Q: What does a search for surface states (r2SCAN) give for calcite-type InBO3?
A: The theoretical extension of empty surface states into the gap from the conduction band edge is 0.16 eV, the theoretical band gap narrowing due to occupied surface states is 0.56 eV and the theoretical energy range of the band gap covered by surface states is 0.72 eV.